Calculations on Ni (for T = 600 K) with DFT-r2SCAN (remark: metallic, and in good metals electrons carry most of the heat; by PBEsol, their part is 430 W/(m K) at 300 K; the lattice part leaves out scattering by electrons, so may be too high) yield a lattice thermal conductivity (k_L) of 18 W/(m K), an isotopically pure κ_ph of 19 W/(m K), a lattice contribution to the thermal conductivity with 100 nm grains of 15 W/(m K), a thermal diffusivity α (lattice only) of 4.6 mm²/s, a constant-volume heat capacity of 3.85 MJ/(m³ K) and a heat-capacity-weighted anharmonic phonon linewidth as a percentage of frequency of 1.4.
With r²SCAN+U, we obtain for FeMn2NbO6 in R3, no. 146 (for T = 600 K) a lattice thermal conductivity (k_L) of 2.8 W/(m K), an isotopically pure κ_ph of 2.8 W/(m K), a lattice contribution to the thermal conductivity with 100 nm grains of 2.4 W/(m K), a thermal diffusivity α (lattice only) of 0.80 mm²/s, a constant-volume heat capacity of 3.48 MJ/(m³ K) and a heat-capacity-weighted anharmonic phonon linewidth as a percentage of frequency of 6.9.